Simulation summary

compound & symmetry & case & method & remark & result \\
\hline
MgHfPt$_2$Sb$_2$ & I-42d & - & r2SCAN + SOC & The undoped crystal's own electrons and holes change the coefficient by 10 μV/K or more up to 10¹⁹ per cm³ at 300 K, up to 10¹⁹ at 600 K and up to 10²⁰ at 900 K, and the second set's often at heavier doping and lower temperature too. Those values hang on the gap, and on giving electrons and holes the same relaxation time. HSE06 gives these bands a gap of 0.07 eV & S$_{undoped}$(300 K) -27 μV/K; S$_{undoped}$(600 K) 5 μV/K; S$_{undoped}$(900 K) 30 μV/K \\
La$_2$NiRuB$_2$N$_2$ & P-4m2 & - & r²SCAN & - & absorption cross section per unit volume of a small sphere in water from 400 to 700 nm 18 μm²/μm³; absorption cross section per unit volume of a small sphere in water from 700 to 1350 nm 7.8 μm²/μm³ \\
fcc Au(111) covered by trigonal Ni$_2$In$_3$(0001) & - & - & r2SCAN+rVV10 & - & work of separation (WoS) 2.10 J/m^2; minimum interfacial distance 2.63 angstrom; ΔΦ (Ni$_2$In$_3$ relative to Au) -0.814 eV \\
Cs$_2$CaTe$_2$ & Ibam & - & revTPSS & doubtful: it includes the strain energy of another functional's geometry & enthalpy of formation -1.33 eV/atom \\
Pb in contact with a-HfO$_2$ & - & - & r²SCAN & a learned potential made the glass & vacuum work function of the electrode cleaved from the insulator 3.845 eV; unrelaxed W$_{sep}$ 0.238 J/m^2 \\
Mn$_2$NbO$_3$(PO$_4$) & Cm & - & HSE06 & - & largest sphere-integrated Mn moment magnitude 4.14 μ_B \\
IrPTe & Pbca & S-on-P substitution & r2SCAN with HSE06 band edges & - & emission bandwidth at 300 K for hole capture by a center of charge 0 0.24 eV \\
KInSiS$_4$ & Cmcm & - & r2SCAN+rVV10 shifted to the HSE06 gap & - & zero-frequency electronic refractive index 2.05; high-frequency dielectric constant ε$_∞$ 4.21; real part of the complex refractive index at 589 nm 2.13; double refraction at long wavelengths 0.152; birefringence (λ = 589 nm) 0.188; Abbe number 20 \\
HfNb$_2$O$_4$ & I4$_1$/amd & - & PBEsol & - & lowest optical phonon frequency at Γ (imaginary shown as negative) -203.5 1/cm \\
Cd$_5$TeSe$_4$ & I-4m2 & - & r²SCAN & - & magnetization M 0.00 μB/atom \\
La$_2$Ni$_2$O$_5$ & P4$_2$/m & - & r2SCAN+U & - & G 62.8 GPa; elastic modulus 165 GPa; Poisson's coefficient ν 0.31; volumetric mass density 6.66 g/cc; bulk modulus (K) 145 GPa; universal anisotropy 0.78 \\
VSn & R-3m & on the lattice of SiSn & PBEsol & without LO-TO splitting & top zone-centre optical mode 541 1/cm \\
Ag$_2$GeS$_3$ & Cmc2$_1$ & Cl-on-S substitution, site 8b at 0.16 0.2 0.39, in the growth that favours it most & r2SCAN with HSE06 band edges & further charges may be stable & energy of defect formation with the Fermi level at the gap centre 0.46 eV \\
yttrium(III) formate & R3m & - & r²SCAN & - & static dielectric constant ε$_0$ 7.3 \\
Ba$_2$SrY$_2$Cu$_2$PtO$_{10}$ & C2/m & at 300 K & r²SCAN & - & a-axis lattice thermal conductivity of a single 100 nm grain 2.8 W m-1 K-1; κ$_L$ along b in a single 100 nm grain 3.3 W m-1 K-1; lattice thermal conductivity along the c axis within a single 100 nm grain 2.6 W m-1 K-1 \\
NaPbO(AsO$_4$) & C2/c & - & r²SCAN & - & E above hull 10 meV atom⁻¹; E$_{coh}$ 4.04 eV/atom; volumetric mass density 5.84 g/cc; SOC-corrected formation energy -1.381 eV/atom \\